Computed values

compound	space group	system	functional	a-axis lattice thermal conductivity of a single 100 nm grain [W/m-K]	b-axis lattice thermal conductivity of a single 100 nm grain [W/m-K]	lattice contribution to the thermal conductivity along c within one grain of size 100 nm [W/m-K]
lithium hexafluorostannate	P4_2/mnm	T = 300 K	DFT-r2SCAN	2.6	2.6	1.7